Calculated properties

Within r2SCAN+rVV10, CsCrP2Se5S2 in C2 is found to have a mean spins with what they induce (Cr) of 3 μB.
LaScZn2 in Fm-3m was studied in r2SCAN meta-GGA, where its mean spins with what they induce (Sc) equals 0.39 μB.
Within r2SCAN meta-GGA, CuPt3Rh in P21/m is found to have a mean spins with what they induce (Rh) of 1.07 μB.
CaEuH2I2 in P4mm was studied in r2SCAN+U, where its mean spins with what they induce (Eu) equals 6.98 μB.
Cl6CoRbSc in C2 was studied in r2SCAN+U+rVV10, where its mean spins with what they induce (Co) equals 3 μB.
CrSBr in Pmmn was studied in r2SCAN+rVV10, where its mean spins with what they induce (Cr) equals 3 μB.
V3Cr in R-3m was studied in r2SCAN meta-GGA, where its mean spins with what they induce (Cr) equals 1.23 μB.
Within r2SCAN meta-GGA, Cs3F7Ru in P4/mbm is found to have a mean spins with what they induce (Ru) of 2 μB.
Within r2SCAN meta-GGA, CsF3Pd in Pm-3m is found to have a mean spins with what they induce (Pd) of 1.9 μB.
Within r2SCAN+rVV10, FeC6H2O4N2·2H2O in P-1 is found to have a mean spins with what they induce (Fe) of 4 μB.
Within r2SCAN+U, CoF3 in I4/mcm is found to have a mean spins with what they induce (Co) of 4 μB.
Within r2SCAN meta-GGA, Cr2MnSi in Immm is found to have a mean spins with what they induce (Cr) of 1.48 μB and a mean spins with what they induce (Mn) of 0.35 μB.
GeMn2W in I4/mmm was studied in r2SCAN meta-GGA, where its mean spins with what they induce (Mn) equals 2.81 μB.
PtTi2Zn2 in I4/mmm was studied in r2SCAN meta-GGA, where its mean spins with what they induce (Ti) equals 0.91 μB.
Within r2SCAN meta-GGA, Mg2S8TiY3 in R-3m is found to have a mean spins with what they induce (Ti) of 1 μB.
CsHgRuCl6 in P312 was studied in r2SCAN+rVV10, where its mean spins with what they induce (Ru) equals 1 μB.
Ca4CrN4 in P-1 was studied in r2SCAN meta-GGA, where its mean spins with what they induce (Cr) equals 2 μB.
Fe2Ge2NSr2 in C2/m was studied in r2SCAN meta-GGA, where its mean spins with what they induce (Fe) equals 2.73 μB.
Within r2SCAN+rVV10, GdI2S2Sc in Pmm2 is found to have a mean spins with what they induce (Gd) of 7 μB.
Within r2SCAN meta-GGA, Mn2MoO9Sr3 in P-3m1 is found to have a mean spins with what they induce (Mn) of 3.97 μB.
K3FeAs2 in Ibam was studied in r2SCAN meta-GGA, where its mean spins with what they induce (Fe) equals 4.3 μB.
Ni2SnV in C2/m was studied in r2SCAN meta-GGA, where its mean spins with what they induce (V) equals 1.77 μB.
Within r2SCAN+U, CrF6Y in Fm-3m is found to have a mean spins with what they induce (Cr) of 3 μB.
Ba3CuO9Ru2 in C2/m was studied in r2SCAN meta-GGA, where its mean spins with what they induce (Cu) equals 0.94 μB and its mean spins with what they induce (Ru) equals 2.75 μB.
Within r2SCAN meta-GGA, Ba2O6TaV in I4/mmm is found to have a mean spins with what they induce (V) of 1.94 μB.
CuInV4S8 in I-4m2 was studied in r2SCAN meta-GGA, where its mean spins with what they induce (V) equals 1.94 μB.
Within r2SCAN+U, Ca2MnNbO6 in P21/m is found to have a mean spins with what they induce (Mn) of 4 μB.
FeS2Sc6 in P-62m was studied in r2SCAN meta-GGA, where its mean spins with what they induce (Fe) equals 1.73 μB.
Ca2GeMnO6 in P21/c was studied in r2SCAN+U, where its mean spins with what they induce (Mn) equals 3 μB.
PaVO4F in C2/m was studied in r2SCAN meta-GGA, where its mean spins with what they induce (V) equals 1 μB.
Within r2SCAN meta-GGA, ScMgCo in Cmcm is found to have a mean spins with what they induce (Co) of 0.78 μB.
Within r2SCAN+U, AgNiAlF6 in P-31c is found to have a mean spins with what they induce (Ni) of 2 μB.